DFT results

- monoclinic V-Ni compound V4Ni in C2/m: r²SCAN cell volume 125.6 Å³, number of formula units Z 2
- Zr24P8H in P2: r2SCAN+rVV10 cell volume 629.0 Å³, number of atoms in the cell 33
- tetragonal silver copper sulfide Ag3CuS2 in I41/a: SevenNet-0 (machine-learned potential) cell volume 980.1 Å³, number of atoms in the cell 48
- rhombohedral rubidium dichloroiodate (RbICl2) in R-3m: HSE06 cell volume (hexagonal axes, 12 atoms) 423.8 Å³, volume per atom 35.31 Å³
- orthorhombic magnesium niobium ruthenium selenide MgNb2RuSe6 in Pmn21: r2SCAN+rVV10 cell volume (80 atoms) 1593 Å³
- trigonal aluminum thallium nitride Al9Tl3N2 in P-3m1: SevenNet-l3i5 (machine-learned potential) cell volume (Z = 1) 265.1 Å³
- trigonal barium aluminum zirconium oxide BaAl2ZrO6 in P-3m1: r2SCAN+rVV10 cell volume 126.8 Å³, number of formula units Z 1
- rhombohedral barium iron hafnium oxide BaFe2HfO6 in R3: GGA-PBE cell volume (hexagonal axes, Z = 3) 380.7 Å³